{"compound": "KAu4Sn6", "space_group": "Fddd", "method": "r2SCAN", "ρλ along the worst axis [×10⁻¹⁶ Ω m²]": 58.6}
{"compound": "BaAu2GaSn", "space_group": "P4/nmm", "method": "r2SCAN", "ρ [g cm⁻³]": 9.75}
{"compound": "ZnSnAsP", "space_group": "I212121", "method": "HSE06", "computed minimum direct energy gap [eV]": 1.14, "computed Eg (with SOC) [eV]": 1.07}
{"compound": "tetradymite-type Sb2Te2Se", "method": "HSE06 + SOC", "thermoelectric power of the undoped crystal parallel to the a axis at 600 K [μV K⁻¹]": -53, "Sc (undoped, 600 K) [μV K⁻¹]": 138, "Sc (undoped, 900 K) [μV K⁻¹]": 198}
{"compound": "alpha-ZnP2O6", "space_group": "C2/c", "system": "interstitial H atom, at the defect's most favorable μ limit", "method": "r²SCAN with HSE06 band edges", "formation energy ΔEf with the Fermi level at the center of the bandgap [eV]": 1.19}
{"compound": "ThRh2Ge2", "space_group": "I4/mmm", "method": "r2SCAN", "mean Th Bader volume [Å^3]": 21.8, "mean Rh Bader volume [Å^3]": 18.1, "mean Ge Bader volume [Å^3]": 16.2}
{"compound": "BaPtGaSn2", "space_group": "I4mm", "system": "Y substituting for Ba, 1 in 5", "method": "HSE06", "N(E) within ~0.4 eV of EF [states/eV per atom]": 0.262}
{"compound": "NbSn3S5Se3", "space_group": "Cm", "method": "HSE06", "computed bandgap energy [eV]": 0.00}
{"compound": "ordered Y2Te0.5Se2.5", "space_group": "C2/m", "method": "r²SCAN+rVV10", "volume [Å³ per atom]": 29.9}
{"compound": "Rh4InGa3", "space_group": "I4/mmm", "method": "r2SCAN", "ε1 at 633 nm": 3.2, "optical dielectric constant (imaginary part, 633 nm)": 14}
{"compound": "CdHg2STe2", "space_group": "Imm2", "method": "HSE06", "computed largest gap near EF [eV]": 0.288, "computed E_LUMO − E_HOMO [eV]": 0.288}
{"compound": "Ti2TaB6", "space_group": "P6/mmm", "method": "r2SCAN", "bulk modulus [GPa]": 281}
{"compound": "Pb3Po2At2", "space_group": "C2/m", "method": "r²SCAN+rVV10", "electric field gradient (EFG) Vzz at polonium nuclei [×10²¹ V/m²]": -9.33, "electric field gradient asymmetry η at the polonium nucleus": 0.22, "electric field gradient (EFG) Vzz at astatine nuclei [×10²¹ V/m²]": 27.0, "electric field gradient asymmetry η at the astatine nucleus": 0.26}
{"compound": "Mg2HfRh5B2", "space_group": "P4/mbm", "method": "r2SCAN", "ε2^inter(3 eV)": 13, "ε2^inter(5 eV)": 10}
{"compound": "Ti3Pd2Pt", "space_group": "P4/mmm", "method": "r2SCAN", "Néel temperature [K]": 139, "mean-field ordering temperature [K]": 338, "paramagnetic Curie–Weiss temperature [K]": 256, "bandwidth of the spin-wave dispersion [meV]": 613, "spin-wave velocity vsw (maximum) [km s⁻¹]": 10}
{"compound": "W3Fe5", "space_group": "P4/mmm", "method": "HSE06", "bulk modulus [GPa]": 205}
{"compound": "RbBiO2", "space_group": "C2/c", "method": "r2SCAN", "specific isochoric heat capacity cv at T = 298 K [J/g·K]": 0.268}
{"compound": "AlGa5N5As", "space_group": "P3m1", "system": "at 12 GPa", "method": "r²SCAN+rVV10", "lattice parameter a [angstrom]": 3.206, "length of lattice vector c [angstrom]": 16.17, "ρ [g cm⁻³]": 6.007, "⟨dNN⟩ [angstrom]": 1.938, "min. Al–1NN distance [angstrom]": 1.837, "distance from Al to its farthest first-shell neighbor [angstrom]": 1.837}
{"compound": "AuNbS2", "space_group": "P-6m2", "method": "r2SCAN", "ε2^inter(0.5 eV)": 0.00, "ε2^inter(0.75 eV)": 0.05, "ε2^inter(1 eV)": 3.4, "ε2^inter(1.25 eV)": 6.3, "ε2^inter(1.5 eV)": 8.3, "ε2^inter(2 eV)": 14}
{"compound": "Na3PdIn3O8", "space_group": "C2/m", "method": "HSE06", "computed bandgap energy [eV]": 2.26}
{"compound": "Cu2BiAlSe4", "space_group": "I-42m", "method": "SevenNet-0 (machine-learned potential)", "bulk modulus [GPa]": 49}
{"compound": "Cu2SnTe3(010) (Imm2) on PrOBr(001) (P4/nmm)", "method": "r²SCAN+rVV10 with HSE06 band edges", "remark": "this method failed a lab check: a barrier's change between two metals on one substrate; 4f levels left out", "n-type SBH [eV]": 2.13, "p-type SBH [eV]": 3.25}
{"compound": "FrBaNbS4", "space_group": "P21/m", "method": "r²SCAN+rVV10", "energy above the convex hull [meV per atom]": 0.0, "ρ [g cm⁻³]": 4.29, "E_form (SOC) [eV atom⁻¹]": -1.688}
{"compound": "TlBa2(OH)7", "space_group": "C2/c", "method": "HSE06", "computed minimum direct energy gap [eV]": 4.15, "computed Eg (with SOC) [eV]": 4.10, "computed min. direct gap (incl. SOC) [eV]": 4.13}